crystal & space group & system & functional & result \\
\hline
orthorhombic AuNi2Y2 & #65 & (010) slab, outermost layer Y, subsurface Ni & r²SCAN & E_vac − E_F 2.83 eV \\
Ca3W2N6 & I4/mmm & - & rev-vdW-DF2 & ΔE_f -1.19 eV/atom \\
NbBO4(100) [I41/amd] deposited on HfSe2(0001) [P-3m1] & - & - & r2SCAN+rVV10 & interface separation energy 0.316 J m-2; shortest film–substrate distance 3.10 Å; interface dipole (ID) 0.0480 eV \\
hexagonal Zn4Cu3 & #176 & - & r²SCAN & reflectivity (450 nm) 46 %; reflectivity (550 nm) 73 %; reflectivity (633 nm) 86 %; reflectivity (650 nm) 87 % \\